[r2SCAN] In8SeS3 (Cm): average volume per atom = 25 Å³/atom